Calculated properties

At the DFT-r2SCAN level, Ba4PtSi3 in Pmm2 shows a plasma frequency of 2.05 eV, a rms Fermi velocity of 3.16 ×10⁵ m/s, a resistivity times mean free path of 44.2 ×10⁻¹⁶ Ω m², a lowest plasma frequency of 0.67 eV, a highest plasma frequency of 3.24 eV and a resistivity times mean free path along best axis of 19.4 ×10⁻¹⁶ Ω m².

According to DFT-r2SCAN, the (110) surface of BaBi2F8 in C2/m (terminated by F over BiF, from the bulk band edges) has a surface ionization energy of 7.04 eV.

At the r2SCAN+rVV10 level, OsAl2 (001) with a GdSb (100) overlayer shows a shortest distance across of 3.08 Å and an interface dipole of 0.86 eV.

According to DFT-r2SCAN, Ni4SnY in F-43m has a volume of 14.3 Å³/atom.

At the r2SCAN+rVV10 shifted to the HSE06 gap level, BeSb2Sn in I-42d shows a theoretical onset above band gap of 1.06 eV, an onset of direct absorption at 10 per μm of 1.94 eV, a direct absorption at 589 nm of 22 per μm and an efficiency of an ideal solar cell 0.5 μm thick by direct absorption of 6.5 %.

At the r2SCAN+rVV10 level, orthorhombic palladium disulfide shows a highest mode slope of 3.1 cm-1/GPa, a highest mode Gruneisen parameter of 0.23, a least Gruneisen parameter of modes from 50 cm-1 of -1.1 and a bulk modulus of 35 GPa.

At the r2SCAN+rVV10 level, C8H13NO7 in P-1 shows an electrons per atom (filled shells, C 2p) of 2.5, a band centre from the valence band top (filled shells, C 2p) of -4.79 eV, an electrons per atom (filled shells, H 1s) of 0.6, a band centre from the valence band top (filled shells, H 1s) of -5.50 eV, an electrons per atom (filled shells, O 2p) of 4.7 and a band centre from the valence band top (filled shells, O 2p) of -3.24 eV.

According to r2SCAN+rVV10, Pm-3m NdCd(110) on P-4m2 CdZnTe2(100) [zincblende (110)] has a shortest distance across of 2.83 Å and an interface dipole of -0.69 eV.

According to DFT-r2SCAN, CoNi2Se2 in Ibam has a net magnetic moment of 0.00 μB/atom.

According to DFT-r2SCAN, the a-Nd0.5Zn0.5O0.91N0.23/ML WSe2 heterojunction (remark: a learned potential made the glass; this method failed its lab check) has an insulator density of 6.185 g/cm³ and an insulator's optical permittivity of 4.649.

At the DFT-r2SCAN level, YMgAg in P-62m shows a states at the Fermi level of 0.79 per eV per atom.

At the DFT-r2SCAN level, Al3C3Sc2Ta4 in C2/c shows a plasma frequency of 2.35 eV, a rms Fermi velocity of 2.35 ×10⁵ m/s, a resistivity times mean free path of 23.3 ×10⁻¹⁶ Ω m², a lowest plasma frequency of 2.20 eV, a highest plasma frequency of 2.53 eV and a resistivity times mean free path along best axis of 20.2 ×10⁻¹⁶ Ω m².

At the r2SCAN+rVV10 level, Cd3(C4O4)2(OH)2 in C2/m shows an elastic constant (C46) of 8.5 GPa.

According to r2SCAN+rVV10 shifted to the HSE06 gap, AcClHI in R3m has a refractive index at long wavelengths of 2.03, an electronic permittivity of 4.11, a refractive index at 589 nm of 2.08, a birefringence at long wavelengths of 0.051, a birefringence at 589 nm of 0.058 and a Abbe number of 25.

According to PET-OMat-S (machine-learned potential), As2B3BiGaSb in Cm has a formation energy of 0.47 eV/atom.

According to DD-RSH-CAM, K incorporated on the Ba sublattice (KBa) in barium tetratitanate in Pmmn has a transition level above valence band (+3/+2) of 0.34 eV and a transition level below conduction band (+3/+2) of 5.34 eV.

At the DFT-r2SCAN level, Ir2La2Zn3 in C2/m shows a states at Fermi level with spin-orbit coupling of 0.48 per eV per atom and a cohesive energy with spin-orbit coupling of 4.15 eV/atom.

At the r2SCAN with HSE06 band edges level, Pb on Bi's site in Bi3ScO6 in R-3 (in the growth that favours it most) shows a formation energy with Fermi level at valence band top (charge -1) of 1.72 eV.

At the DFT-r2SCAN level, AuHfNi in Cmcm shows a theoretical band gap with spin-orbit coupling of 0.00 eV.

According to DFT-r2SCAN, IrNi5 in Cmmm has a nearest neighbours (Ni–Ni) of 2.46 Å and a nearest neighbours (Ni–Ir) of 2.52 Å.

According to r2SCAN+rVV10 with HSE06 band edges, a film of CsGeI3 (11-20) on BaSnO3 (100), coincidence cell 3 has a valence offset (film less substrate) of 1.96 eV and a conduction offset (film less substrate) of 0.442 eV.

At the DFT-r2SCAN level, AuHf3Ru2 in P4/mmm shows a mean Bader charge (Hf) of 1.58 e, a mean Bader charge (Ru) of -1.65 e and a mean Bader charge (Au) of -1.46 e.

At the r2SCAN+rVV10 with HSE06 band edges level, a vanadium vacancy (Vac_V) in β-vanadium(V) oxide (site 2e at 0.74 0.25 0.22, in equilibrium with the phases into which the crystal would decompose) shows a formation energy with Fermi level at valence band top (charge 0) of 5.10 eV, a formation energy with Fermi level at valence band top (charge -1) of 6.44 eV, a formation energy with Fermi level at valence band top (charge -2) of 8.98 eV and a formation energy with Fermi level at valence band top (charge -4) of 14.49 eV.

According to DFT-HSE06, HgO6Rb2Te2 in C2/m has a theoretical band gap of 4.25 eV.